DFT results

Task: estimate the r2SCAN+rVV10 result for triclinic C<sub>12</sub>H<sub>10</sub>Br<sub>3</sub>N<sub>3</sub>O<sub>2</sub> (space group P-1, No. 2).
Answer: mean Bader effective charge Q<sub>B</sub> of C 0.33 e, mean Bader effective charge Q<sub>B</sub> of H 0.33 e, mean Bader effective charge Q<sub>B</sub> of O -1.22 e, mean Bader effective charge Q<sub>B</sub> of N -1.33 e and mean Bader effective charge Q<sub>B</sub> of Br -0.25 e

Q: What does r2SCAN+U+rVV10 give for monoclinic manganese tin iodide MnSnI<sub>4</sub> (space group C2/m, No. 12)?
A: The mean Bader effective charge Q<sub>B</sub> of Mn is 1.22 e, the mean Bader effective charge Q<sub>B</sub> of Sn is 0.96 e and the mean Bader effective charge Q<sub>B</sub> of I is -0.55 e.